First-principles data

Task: estimate the r²SCAN+SOC result for AlVO4-type aluminum phosphate.
Answer: valence-band spin splitting Δ_v 0.00 meV, α (VB spin splitting) 0.00 eV Å, conduction band spin-splitting energy 0.00 meV and spin-splitting coefficient α_CB 0.00 eV Å

Task: estimate the HISS result for SnZr3 (I4/mmm).
Answer: frequency of the lowest Γ-point optical mode (negative values denote imaginary frequencies) 127.5 1/cm

Q: What does r²SCAN+rVV10 give for Ba3AsS (P2_1/m)?
A: The magnitude of the S quadrupole coupling constant is 0.444 MHz and the highest zero-field quadrupole resonance frequency of the S nuclei is 0.226 MHz.

Task: estimate the HSE06+SOC result for RhAsS4 (C2/m).
Answer: intrinsic conductivity normalised by the scattering time τ along the axis of highest σ at 900 K 0.0030 ×10¹⁸ per Ω m s, undoped σ/τ along the second-best conducting axis at 900 K 0.0017 ×10¹⁸ per Ω m s and smallest eigenvalue of the σ/τ tensor at zero doping and 900 K 0.0012 ×10¹⁸ per Ω m s

Q: What does r²SCAN+rVV10 give for Cs4Rb3TlI8 (R-3m)?
A: The thallium 6p occupation number per atom is 0.9, the iodine 5p occupation number per atom is 5.7 and the barycentre of the filled part of the I 5p band referenced to the valence band edge E_v is -0.78 eV.

Task: estimate the DFT (r2SCAN) result for Fe3Co5 (P4/mmm).
Answer: maximum atomic magnetic moment μ_max 3.04 μB, magnetization 2.33 T, magnitude of the spin polarisation of the Fermi-level density of states 65 % and energy advantage of parallel spin alignment over the best alternative arrangement 149 meV per magnetic atom

Task: estimate the r²SCAN+rVV10 result for Cd3Mn2Te5 (I-4m2).
Answer: effective mass of electrons in the (001) plane 0.24 m₀ and electron m* (∥ c) 0.36 m₀

Task: estimate the r²SCAN with HSE06 band edges result for Cl replacing O in AgSnO(PO4) (C2/c) (site 4e at 0 0.08 0.25, in equilibrium with the phases into which the crystal would decompose) (remark: further charges may be stable).
Answer: formation energy at the VBM for charge state -1 7.25 eV

Q: What does r²SCAN+rVV10 give for C6H4AgN3O3 (P-1)?
A: The energy above hull (E_hull) is 225 meV atom⁻¹, the cohesive energy (E_coh) is 5.12 eV/atom and the theoretical density is 2.79 g cm⁻³.

Q: What does r²SCAN+rVV10 give for amorphous C45Si26H22N7 at 2.226 g/cm³ (remark: a learned potential made the glass)?
A: The constant-volume specific heat (harmonic approximation, 100 K) is 0.196 J g⁻¹ K⁻¹, the constant-volume specific heat (harmonic approximation, 150 K) is 0.369 J g⁻¹ K⁻¹, the constant-volume specific heat (harmonic approximation, 200 K) is 0.538 J g⁻¹ K⁻¹, the constant-volume specific heat (harmonic approximation, 250 K) is 0.692 J g⁻¹ K⁻¹, the constant-volume specific heat (harmonic approximation, 300 K) is 0.829 J g⁻¹ K⁻¹ and the constant-volume specific heat (harmonic approximation, 400 K) is 1.05 J g⁻¹ K⁻¹.

Q: What does DFT (r2SCAN) give for La4RhAu3 (Pmm2)?
A: The bulk modulus B is 71 GPa.

Task: estimate the r²SCAN+rVV10 result for CaPO3F·2H2O (P-1).
Answer: computed energy gap 5.93 eV

Q: What does vdW-DF2 give for TiWSi (I4mm)?
A: The ΔH_f is -0.15 eV/atom.

Q: What does DFT (r2SCAN) give for bismuth indate (BiInO3) (R-3)?
A: The energy above hull (E_hull) is 81 meV atom⁻¹, the cohesive energy (E_coh) is 4.13 eV/atom, the theoretical density is 8.62 g cm⁻³ and the E_form (SOC) is -1.389 eV/atom.

Q: What does DFT (r2SCAN) give for PaIrPd2 (P4/mmm)?
A: The worst-axis ρ_0λ is 141 ×10⁻¹⁶ Ω m².

Q: What does DFT (r2SCAN) give for Y2Pd3AgGa4 (P-4m2)?
A: The unscreened free-electron (Drude) plasma energy is 5.10 eV, the smallest principal value of unscreened ħω_p is 3.43 eV, the lowest plasmon energy is 13.03 eV, the plasmonic quality factor −ε_1/ε_2 at 633 nm is 0.93, the absorptance averaged over the solar spectrum in the opaque limit is 31 % and the fraction of daylight transmitted by a 10-nm-thick film is 39 %.

Q: What does r²SCAN+D3(BJ) give for InSiTe3 (P-31m) (+0.5% biaxial strain in the (0001) plane)?
A: The average volume per atom is 31.5 Å³ per atom.

Task: estimate the r²SCAN+rVV10 result for CmBr3·6H2O (P2/c).
Answer: nearest-neighbour bond length d(O–H) 0.97 Å, nearest-neighbour bond length d(H–Br) 2.26 Å and Cm–O nearest-neighbor distance 2.41 Å

Task: estimate the DFT (r2SCAN) result for La2ReO5 (I4/m) (at 300 K).
Answer: third-order force as a percentage of the second-order force for classical thermal displacements 15, percentage of the inverse lifetime of heat-carrying phonons due to four-phonon collisions 4 and percentage of lattice thermal conductivity from wave-like tunnelling 7

Task: estimate the DFT (r2SCAN) result for Sr2Cu3O5 (Cmmm).
Answer: ΔH_f -1.70 eV/atom

Q: What does DFT (r2SCAN) give for ScZr2In (I4/mmm)?
A: The bulk modulus B is 87 GPa.

Task: estimate the DFT (r2SCAN) result for Ti2C (Fd-3m) (remark: metallic, and in good metals electrons carry most of the heat).
Answer: carrier thermal conductivity at 300 K according to the Wiedemann–Franz law 27 W m⁻¹ K⁻¹, ratio of bulk to shear moduli (K/G) 1.85, longitudinal sound velocity 7.55 km/s, v_t 4.23 km/s, Debye velocity 4.71 km/s, characteristic Debye temperature Θ 591 K and minimum lattice thermal conductivity 1.6 W m⁻¹ K⁻¹

Q: What does r²SCAN+SOC give for Ba2BiSbS5 (Cmc2_1) (remark: The undoped crystal's own electrons and holes change the coefficient by 10 μV/K or more up to 10²⁰ per cm³ at 300 K, up to 10²⁰ at 600 K and up to 10²⁰ at 900 K, and the second set's often at heavier doping and lower temperature too. Those values hang on the gap, and on giving electrons and holes the same relaxation time. r2SCAN can close a real gap. HSE06 gives these bands a gap of 0.22 eV)?
A: The intrinsic conductivity normalised by the relaxation time τ at 300 K is 1.5 ×10¹⁸ per Ω m s, the intrinsic conductivity normalised by the relaxation time τ at 600 K is 3.6 ×10¹⁸ per Ω m s and the intrinsic conductivity normalised by the relaxation time τ at 900 K is 6.1 ×10¹⁸ per Ω m s.

Task: estimate the DFT (r2SCAN) result for BaZnCu (P-6m2) (on the lattice of BaAuCu).
Answer: average DOS within approximately ±0.2 eV of the Fermi level 0.673 states/eV per atom, Fermi velocity averaged over the Fermi surface 5.295 10⁵ m/s, intraband plasma frequency ω_p (isotropic average) 4.946 eV, unscreened plasma energy in the basal plane 5.261 eV, orientationally averaged ρλ figure of merit 13.26 10⁻¹⁶ Ω m² and ρ_0λ within the basal plane 12.54 10⁻¹⁶ Ω m²

Task: estimate the r²SCAN+SOC result for CuSi2P3 (Imm2) (remark: The undoped crystal's own electrons and holes change the coefficient by 10 μV/K or more up to 10²⁰ per cm³ at 300 K, up to 10²⁰ at 600 K and up to 10²⁰ at 900 K, and the second set's often at heavier doping and lower temperature too. Those values, of which some even have their sign reversed, hang on the overlap, and on giving electrons and holes the same relaxation time. r2SCAN can close a real gap. HSE06 gives these bands a gap of 0.27 eV).
Answer: intrinsic c-axis conductivity normalised by the relaxation time τ at 300 K 2.3 ×10¹⁸ per Ω m s, intrinsic c-axis conductivity normalised by the relaxation time τ at 600 K 4.6 ×10¹⁸ per Ω m s and intrinsic c-axis conductivity normalised by the relaxation time τ at 900 K 8.1 ×10¹⁸ per Ω m s

Q: What does r²SCAN+rVV10 give for C7H8Br2Pd (Pnma)?
A: The average partial charge on palladium by Bader partitioning is 0.57 e, the average partial charge on carbon by Bader partitioning is -0.05 e, the average partial charge on hydrogen by Bader partitioning is 0.10 e and the average partial charge on bromine by Bader partitioning is -0.49 e.

Task: estimate the DFT (r2SCAN) result for RhPt6Cu (P4/mmm).
Answer: spectral reflectance R(λ) at 450 nm 70 %, spectral reflectance R(λ) at 550 nm 74 %, spectral reflectance R(λ) at 633 nm 76 % and spectral reflectance R(λ) at 650 nm 76 %

Task: estimate the DD-RSH-CAM result for As replacing O in wurtzite zinc oxide (remark: further charges may be stable).
Answer: zero-phonon line energy E_ZPL for capture of a hole by the defect with charge -1 2.91 eV and average vibrational quantum for hole capture by a center of charge -1 52 meV

Q: What does DFT (LDA) give for Cu3Au-type VPt3?
A: The theoretical density is 18.62 g cm⁻³ and the DOS at the Fermi level is 1.07 per eV per atom.

Task: estimate the r²SCAN+rVV10 result for AgAuSb2Te2 (Cc).
Answer: average volume per atom 27.7 Å³ per atom

Task: estimate the DFT (r2SCAN) result for ScRhGa3 (Pm-3m).
Answer: Im ε_inter at ħω = 3 eV 17 and Im ε_inter at ħω = 5 eV 11

Task: estimate the r²SCAN+rVV10 result for SiSeS (Cmmm).
Answer: energy separation between the two highest valence bands 0.28 eV